DFT results

With r2SCAN, we obtain for the lithium niobium oxide Li3NbO4 in No. 42 a net magnetic moment of 0.00 μB per formula unit.
With r2SCAN+rVV10, we obtain for Hf5MnTe2 in I4/mcm a net magnetic moment of 0.00 μB per formula unit.